Calculated properties

- Fm-3m TiN(100) on I4/mmm Rb2HgO2(001), fit 2: r2SCAN+rVV10 (remark: this method failed a lab check: work of separation) separation work 0.375 J m⁻²
- Nb(110) on Nb2O5(111) (B-type pentoxide structure): r2SCAN+rVV10 (remark: this method failed its lab check) ideal work of separation (W_sep) 2.58 J m⁻², work of adhesion (lesser of the work of separation and twice the metal surface energy) 2.58 J m⁻², contact angle 88 degrees
- Pm-3n W(110) on P-4m2 InGaAs2(100) [zincblende (110)]: r2SCAN+rVV10 (remark: this method failed a lab check: work of separation) separation work 3.10 J m⁻²
- F-43m InP(110) on R-3m NaYS2(10-14): r2SCAN+rVV10 separation work 0.599 J m⁻², shortest interfacial contact distance 2.70 Å, dipole potential step across the interface 0.954 eV
- monoclinic Ga4GeO8(001)/post-perovskite CaPtO3(011) interface: r2SCAN+rVV10 separation work 2.44 J m⁻², shortest interfacial contact distance 1.91 Å, dipole potential step across the interface 0.70 eV
- film of CuZn(110) on MoN-terminated MoN(11−20): r2SCAN+rVV10 ideal work of separation (W_sep) 2.54 J m⁻², work of adhesion (lesser of the work of separation and twice the metal surface energy) 2.54 J m⁻², contact angle 54.9 degrees, film–substrate separation 2.16 Å
- CuZn(110) on WB(112) (α-MoB structure): r2SCAN+rVV10 ideal work of separation (W_sep) 3.16 J m⁻², work of adhesion (lesser of the work of separation and twice the metal surface energy) 3.16 J m⁻², contact angle 17 degrees, film–substrate separation 1.86 Å
- NaCl-type HoAs(100)/wurtz-stannite Cu2CdSiSe4(010) interface: r2SCAN+rVV10 (remark: this method failed a lab check: work of separation) separation work 0.56 J m⁻²
- cubic HfB12(110)/cuprite Cu2O(110) interface: r2SCAN+rVV10 (remark: this method failed a lab check: work of separation) separation work 2.86 J m⁻²
- α-Pt2Si(100)/cubic ScPd3(100) interface: r2SCAN+rVV10 separation work 3.48 J m⁻², shortest interfacial contact distance 2.40 Å, contact potential across the interface 1.19 eV
- fcc Au(100)/antiperovskite Na3OCl(100) interface: r2SCAN+rVV10 (remark: this method failed a lab check: work of separation) separation work 1.14 J m⁻²
- Nb2PdTe6 in bilayer form: r2SCAN+rVV10 (remark: this method failed a lab check: work of separation) interfacial work of separation 0.363 J m⁻²
- R-3m Bi2Te3(0001) on F-43m GaP(111)B: r2SCAN+rVV10 separation work 0.33 J m⁻², shortest interfacial contact distance 2.70 Å
- monoclinic Sr2Ru3O10(10-1)/fcc Co(100) interface: r2SCAN+rVV10 separation work 3.33 J m⁻², shortest interfacial contact distance 1.87 Å, contact potential across the interface 0.88 eV
- cubic CaSe(100)/orthorhombic BaGeO3(001) interface: r2SCAN+rVV10 separation work 0.572 J m⁻², shortest interfacial contact distance 2.32 Å, dipole potential step across the interface 0.975 eV
- hexagonal VP(10-10)/hexagonal MoTe2(0001) interface: r2SCAN+rVV10 (remark: this method failed a lab check: work of separation) separation work 0.39 J m⁻²